{"compound": "IrAuZn2", "space_group": "P4/mmm", "method": "r²SCAN", "EFG V_zz (Zn) [×10²¹ V/m²]": 1.75, "asymmetry parameter of the electric field gradient at Zn": 0.00, "Zn quadrupolar coupling constant C_Q (absolute value) [MHz]": 5.16, "highest pure quadrupole resonance frequency of zinc [MHz]": 1.55}
{"compound": "Fe3Ir", "space_group": "P63/mmc", "method": "GGA-PBEsol", "computed band-gap energy [eV]": 0.00}